At the r2SCAN+rVV10 level, rhombohedral In$_{2}$Mg$_{2}$Li (space group R$\bar{3}$m, rhombohedral) shows a fraction of incident solar radiation absorbed by a flat surface of 17 %, a Q$_{LSP}$ (−ε′/ε″) at 633 nm of 1.51, an optical reflectivity at a wavelength of 633 nm of 82 %, a light transmittance τ$_{v}$ of a layer of thickness 10 nm under daylight illumination of 18 %, a reflectance contrast between polarisations at 633 nm of 16 points and a ratio of the two largest principal plasma energies (smaller/larger) of 1.